DFT results

Fe₄Cu₅ in I4/mmm by DFT-HSE06 (remark: doubtful: it relaxed to a cell whose proportions differ from the given one's by over 8%) -> mean density of states in a window of roughly ±0.2 eV centred on EF 0.378 states/eV per atom, spin polarisation near the Fermi level -38.40 %, largest atomic spin magnetic moment 3.231 μ_B
ScHf₅N₄ in C2/m by DFT-PBEsol -> mean density of states in a window of roughly ±0.2 eV centred on EF 0.463 states/eV per atom